Simulation summary

Calculations on CaV5O7 (space group P21/c) with r²SCAN+U yield an electric field gradient V_zz at Ca of 3.21 ×10²¹ V/m², a η_Q(Ca) of 0.19, a magnitude of the Ca quadrupole coupling constant of 3.17 MHz and a highest Ca NQR frequency of 0.676 MHz.

Calculations on wurtzite InAs (space group P6₃mc) (under biaxial strain of -3% in the (0001) plane) with DFT (r2SCAN) yield a total energy per atom referenced to zero strain of 21.28 meV atom⁻¹ and a direction-averaged in-plane stress σ_ip (positive for tension) of -4.142 GPa.

With r²SCAN+U, we obtain for Fe₂V₃P₆O₂₄Te (space group P1) an E_above_hull of 49 meV atom⁻¹, a crystallographic density D_x of 3.60 g/cm³ and an energy of formation including the spin-orbit interaction of -2.280 eV/atom.

With DFT (r2SCAN), we obtain for Sr₂CaSbO₆ (space group P2₁/c) (element: O) an average screening contribution to the O 1s shift of 0.30 eV.

With DFT (r2SCAN), we obtain for Zr₃Ni₆Ge₅ (space group Pmmn) a 4p-projected electron count per Ge site in the occupied bands of 3.1 and an occupied Ge 4p band center relative to the Fermi level of -3.89 eV.

With r²SCAN+rVV10, we obtain for V_Te⁰ in RbYTe₂ (space group P6₃/mmc) a vacancy-induced Δμ_tot of 0.00 Bohr magnetons.

Calculations on iridium-193 Mössbauer spectra of La₂Ir₂CuSi₃ (space group Amm2) with DFT (r2SCAN) yield an average isomer shift relative to Ir metal of -0.07 mm/s.

Calculations on CaGa₆ (space group P4/mmm) with DFT (r2SCAN) yield an interband ε_2 at 0.5 eV of 21, an interband ε_2 at 0.75 eV of 18, an interband ε_2 at 1 eV of 17, an interband ε_2 at 1.25 eV of 25, an interband ε_2 at 1.5 eV of 41 and an interband ε_2 at 2 eV of 34.

With DFT (r2SCAN), we obtain for TiMn₅Al₄ (space group P4/mmm) an E_form of -0.3 eV/atom.

With DFT (r2SCAN), we obtain for glassy Si₀.₅Zn₀.₂₆Al₀.₂₄O₁.₆₂ (remark: a learned potential made the glass) a static relative permittivity ε_r of 6.648.

With r²SCAN with spin–orbit coupling, we obtain for electrons in BaTa2O6 (space group Pmma) a Seebeck coefficient at 600 K and a carrier concentration of 1e+18 cm⁻³ of -623 μV/K, a Seebeck coefficient at 600 K and a carrier concentration of 1e+19 cm⁻³ of -425 μV/K, a Seebeck coefficient at 600 K and a carrier concentration of 1e+20 cm⁻³ of -230 μV/K and a Seebeck coefficient at 600 K and a carrier concentration of 1e+21 cm⁻³ of -68 μV/K.

Calculations on Fe4S5 (space group P4/n) with r²SCAN+rVV10 yield a 3d-projected electron count per Fe site in the occupied bands of 6.4, a VBM-referenced center of mass of the occupied Fe 3d partial DOS of -3.21 eV, a 3p-projected electron count per S site in the occupied bands of 4.7 and a VBM-referenced center of mass of the occupied S 3p partial DOS of -3.29 eV.

With rVV10, we obtain for Sn₂TaSe₄Te₂ (space group C2/m) (under biaxial strain of +1% in the (001) plane) a lattice parameter a of 14.19 Å, a b of 3.858 Å, a c lattice constant of 9.534 Å, a crystallographic density D_x of 6.384 g/cm³, an avg. NN distance r_NN of 2.731 Å and a min. Se–1NN distance of 2.653 Å.

With DFT (r2SCAN), we obtain for Ba₂NiCoN₂ (space group Pmmm) an average volume per atom of 19 Å^3/atom.

With DFT (r2SCAN), we obtain for PbTa₂O₆ (101) (space group Pnma) a surface ionization energy of 5.7 eV.

Calculations on Oᵢ in ordered Ba₀.₇₅Sr₀.₂₅O (space group Cmmm) (under the most favorable growth conditions for the defect) with r²SCAN with HSE06 band edges (remark: further charges may be stable) yield a defect formation energy at mid-gap of 0.83 eV.

Calculations on CuZnW₂O₈ (space group P1) with DFT (r2SCAN) yield an elastic shear modulus of 52.8 GPa, a modulus of elasticity of 139 GPa, a Poisson ratio (ν) of 0.31, a crystallographic density D_x of 7.83 g/cm³, a bulk modulus B of 99.0 GPa and a universal anisotropy index (5G_V/G_R + K_V/K_R − 6) of 1.6.

Calculations on AgAl6 (space group R-3m) with DFT (r2SCAN) yield a nearest-neighbour spacing d(Al–Al) of 2.80 Å and a distance between the nearest silver and aluminum atoms of 2.81 Å.

With r²SCAN shifted to the HSE06 gap, we obtain for LiAg₂Bi₃S₆ (space group C2/m) a long-wavelength index of refraction of 3.51, an ε_∞ of 12.3, a refractive index at a wavelength of 589 nm of 4.44, a Δn (long-wavelength limit) of 0.201, a refractive-index anisotropy at 589 nm of 0.617 and an absorption threshold for vertical transitions at α = 1 μm⁻¹ of 1.88 eV.

Calculations on CaLaCoFeO₆ (space group Pc) with r²SCAN+U yield a stiffness coefficient c11 of 299 GPa, a stiffness coefficient c12 of 120 GPa, a stiffness coefficient c13 of 138 GPa, a stiffness coefficient c22 of 279 GPa, a stiffness coefficient c23 of 113 GPa and a stiffness coefficient c33 of 284 GPa.

With DFT (r2SCAN), we obtain for Zr2IrGa3 (space group Cm) an average interband ε₂ between 800 and 2500 nm of 39.

Calculations on ScGaMoO₆ (space group P4₂nm) with DFT (r2SCAN) yield an ε_∞ of 5.68, a phonon contribution to the static permittivity of 36.1, a refractive index n of 2.38, a birefringence Δn of 0.078, a R (below E_g) of 0.167 and an electronic polarizability α_e of 14.4 Å³ per formula unit.

Calculations on MnP-type NiGe(011) with a Rh(111) overlayer with r²SCAN+rVV10 (remark: this method failed its lab check) yield an ideal work of separation of 3.31 J/m2, an adhesion energy W_ad (capped at twice the metal's surface energy) of 3.31 J/m2 and an angle of contact of 76 deg.

With r²SCAN+rVV10, we obtain for Li(111)/Ti₃O(0001) an ideal work of separation of 2.25 J/m2, a shortest film–substrate distance of 1.96 Å and a work function difference (film minus the substrate) of -1.77 eV.